Simulation summary

We ran PBE on cubic InCu4Lu [F-43m, no. 216] and found that its net magnetic moment per formula unit is 0.00 μB.
When monoclinic Ni3PtPd2Co3Fe3 [Pm, no. 6] is calculated with PBEsol (remark: another spin order may be lower), the magnetic moment per formula unit is 15.86 μB.
When rhombohedral URbCl6 [R-3, no. 148] is calculated with r2SCAN+rVV10 (remark: the magnetic order is undecided), the total magnetic moment is 1.00 μB/formula unit.
We ran HSE06+D3 on orthorhombic LaOSe [Cmce, no. 64] and found that its magnetic moment is 0.00 μB/formula unit.